First-principles data

Formula, Symmetry, Functional, Remark, Result
KAlTe2, I4/mcm, SCAN+rVV10, -, cell volume 509.8 Å³; number of atoms in the cell 16
BeAlH5, C2/c, r2SCAN, -, cell volume V 238.3 Å³; number of formula units Z 4
Sc3AlN4, P-43m, r2SCAN, -, cell volume 107.0 Å³; number of formula units Z 1
NaYSeTe, R3m, LDA, -, "volume of the conventional unit cell (hexagonal axes, Z = 3) 320.5 Å³; volume per atom 26.71 Å³"
NaLi2AsBr6, R-3, PBEsol, -, "volume of the conventional unit cell (hexagonal axes, Z = 3) 797.2 Å³; volume per atom 26.57 Å³"
WSeS, Imm2, r2SCAN+D3(BJ), -, conventional cell volume 462.8 Å³; number of atoms in the cell 24; volume per atom 19.28 Å³
LaAuOSe, P4/nmm, r2SCAN+D3(BJ), -, conventional cell volume 155.7 Å³; number of formula units Z 2
rocksalt YSb, Fm-3m, PET-OMat-S (machine-learned potential), -, cell volume V (Z = 4) 239.2 Å³
CuGe3, P63/mmc, r2SCAN, -, unit cell volume (Z = 2) 158.8 Å³
YAuS2, R-3m, PET-OMAD-S (machine-learned potential), -, volume of the unit cell (hexagonal axes) 310.6 Å³; number of formula units Z 3
Sr2NpVO6, P21/c, r2SCAN, -, unit cell volume (20 atoms) 270.6 Å³
rocksalt PbTe, Fm-3m, LDA, -, volume of the conventional unit cell 256.5 Å³; number of atoms in the cell 8
CdGeBi2, I-42d, r2SCAN, -, volume of the unit cell 557.4 Å³; number of formula units Z 4
Ag7Al, Immm, MACE-MPA-0 (machine-learned potential), -, cell volume 282.9 Å³; number of formula units Z 2; volume per atom 17.68 Å³
Mg5PrLu2, I4/mmm, PBEsol, -, volume of the conventional unit cell (Z = 2) 400.0 Å³
AgS, P32, r2SCAN, -, conventional cell volume (Z = 6) 256.4 Å³
ThCl2F2, I41/amd, r2SCAN, -, unit cell volume (Z = 4) 439.4 Å³
Lu8O8H5F3, R3m, SevenNet-l3i5 (machine-learned potential), -, "volume of the conventional unit cell (hexagonal axes, Z = 3) 873.1 Å³"
Zr2Fe, I4/mcm, PBEsol, -, volume of the unit cell 215.4 Å³; number of formula units Z 4
V2WMoSi4, Pmm2, SOGGA, -, volume of the unit cell 108.8 Å³; number of atoms in the cell 8
AcMg2PdSi, I4/mmm, r2SCAN, -, conventional cell volume (Z = 4) 445.2 Å³; volume per atom 22.26 Å³
Mn3Pd, P-4m2, r2SCAN, -, unit cell volume 59.16 Å³; number of formula units Z 1
Sn2Pb5GeTe2Se6, Cm, rVV10, -, volume of the conventional unit cell 985.2 Å³; number of formula units Z 2
Hf2IrAl8, P4/mmm, r2SCAN, -, unit-cell volume 185.0 Å³; number of formula units Z 1; volume per atom 16.82 Å³
alpha-N, Pa-3, HSE06+D3, doubtful: two programs disagree under rev-vdW-DF2, unit cell volume (8 atoms) 170.3 Å³
Ta3W2Cu, P4/mmm, r2SCAN+rVV10, -, volume of the conventional unit cell 96.58 Å³; number of atoms in the cell 6; volume per atom 16.10 Å³
SrTa2O6, P-31m, LDA, -, cell volume 124.0 Å³; number of atoms in the cell 9; volume per atom 13.78 Å³
Ca12Al14O33, I-4, r2SCAN, -, volume of the unit cell (Z = 2) 1715 Å³
Li2Ga3AlAs2Te4, Cm, r2SCAN, -, volume of the conventional unit cell (24 atoms) 653.3 Å³
MgCdAlGa3S8, R3m, LDA, -, "unit cell volume (hexagonal axes, 42 atoms) 803.9 Å³; volume per atom 19.14 Å³"
Cs3AuO, P63/mmc, r2SCAN, -, conventional cell volume (10 atoms) 377.9 Å³
Hf2PtS6, R-3, r2SCAN+D3(BJ), -, "unit cell volume (hexagonal axes, Z = 3) 573.8 Å³"